Computed values

r2SCAN + SOC predicts that LaCuSi in P63/mmc (remark: The undoped crystal's own electrons and holes change the coefficient by 10 μV/K or more up to 10²¹ per cm³ at 300 K, up to 10²¹ at 600 K and up to 10²¹ at 900 K, and the second set's often at heavier doping and lower temperature too. Those values, of which some even have their sign reversed, hang on the overlap, and on giving electrons and holes the same relaxation time. r2SCAN can close a real gap. HSE06 gives these bands no gap) has a c-axis Seebeck coefficient αc (undoped, T = 300 K) of -22 uV/K and a c-axis Seebeck coefficient αc (undoped, T = 900 K) of -56 uV/K.
r2SCAN+U gives Rb₄V₃F₁₀ in I4/mmm, no. 139 a hull distance of 0.0 meV/atom and a D_calc of 4.25 g/cm³.
HSE gives Na₂Cr₂SiSe₆ in C2/m, no. 12 a calculated minimum direct band gap of 2.12 eV.
PBEsol+DMFT gives NiC2N2S2 in C2/m a largest long-lived d-shell local moment in the paramagnetic state of 1.748 Bohr magnetons and a largest equal-time local magnetic moment of any d shell of 1.833 Bohr magnetons.
r²SCAN gives Sr₂Zr₇O₁₆ in P1̄, no. 2 a total (electronic + ionic) dielectric constant of 30.8.
r²SCAN predicts that Pb₂ZrF₈ in Pnma, no. 62 has a bandgap (r2SCAN, SOC not included) of 6.00 eV.
r²SCAN predicts that AgCoS₂ in R3̄m, no. 166 has a dE_g/dP of -16.7 meV/GPa, a calculated bandgap volume deformation potential αV of 1.63 eV, a calculated slope of the minimum direct gap vs. ln(V/V0) of -0.13 eV and a modulus of hydrostatic compression of 97.4 GPa.
r2SCAN+rVV10 gives C₂H₅CuO₄P in P2₁/c, no. 14 a maximum spin moment within an atomic sphere of 0.71 Bohr magnetons, a mean spin-splitting energy over the uppermost 1 eV of the occupied bands of 0.016 eV and an average spin splitting in the lowest 1 eV of unoccupied states of 0.001 eV.
r²SCAN predicts that YCuAl₃ in Pnma, no. 62 has a ρλ along the worst axis of 42.4 ×10⁻¹⁶ Ω m².
r²SCAN predicts that Sr₄Ir₂In₃ in C2/m, no. 12 has a real part of the dielectric function at 633 nm of -4.0 and an imaginary part of the dielectric function at 633 nm of 13.
GGA-PBEsol predicts that In₃GaAsPSb₂ in Cm, no. 8 has an atomic volume of 29.0 A^3/atom.
DFT-LDA gives SrCa₃Ag₆In₂ in Pm, no. 6 (remark: doubtful: it includes the strain energy of another functional's geometry) a ΔEf of -0.33 eV atom⁻¹.